{"formula": "HfZrTi2C2N2", "sg": "C2/m", "xc": "DFT-r2SCAN", "unit cell volume [Å³]": 356.3, "number of formula units Z": 4, "volume per atom [Å³]": 11.13}
{"formula": "hexagonal GaMo₃Te₃", "sg": "#176", "xc": "DFT-r2SCAN", "cell volume V [Å³]": 348.0, "number of atoms in the cell": 14, "volume per atom [Å³]": 24.86}
{"formula": "tetragonal CeFe₄Al₈", "sg": "#139", "xc": "DFT-r2SCAN", "conventional cell volume [Å³]": 385.8, "number of formula units Z": 2}
{"formula": "tetragonal Fe₄CoIn₅", "sg": "#123", "xc": "SevenNet-l3i5 (machine-learned potential)", "conventional cell volume [Å³]": 159.0, "number of formula units Z": 1}
{"formula": "monoclinic V₃Te₄", "sg": "#12", "xc": "DFT-r2SCAN", "unit cell volume [Å³]": 343.3, "number of atoms in the cell": 14, "volume per atom [Å³]": 24.52}
{"formula": "BaCo4InO7", "sg": "F-43m", "xc": "DFT-PBEsol", "unit cell volume [Å³]": 656.1, "number of formula units Z": 4}
{"formula": "rhombohedral ordered Ga₀.₇₅Al₀.₂₅P", "sg": "#160", "xc": "PET-OMAD-S (machine-learned potential)", "cell volume (hexagonal axes) [Å³]": 484.7, "number of atoms in the cell": 24, "volume per atom [Å³]": 20.20}
{"formula": "rhombohedral CdIn₄P₄S", "sg": "#160", "xc": "WC", "unit cell volume (hexagonal axes) [Å³]": 773.4, "number of atoms in the cell": 30}
{"formula": "Cs2Zr(PO4)2", "sg": "P-3m1", "xc": "DFT-r2SCAN", "cell volume V [Å³]": 243.8, "number of formula units Z": 1}
{"formula": "orthorhombic TaNb₂N₅", "sg": "#36", "xc": "r2SCANh", "unit-cell volume [Å³]": 407.4, "number of formula units Z": 4}
{"formula": "cubic PtCu₂", "sg": "#227", "xc": "EAM (force field)", "volume of the unit cell (Z = 8) [Å³]": 293.8}
{"formula": "tetragonal Sr₂BiTaO₆", "sg": "#123", "xc": "DFT-PBE", "volume of the conventional unit cell (Z = 1) [Å³]": 156.7, "volume per atom [Å³]": 15.67}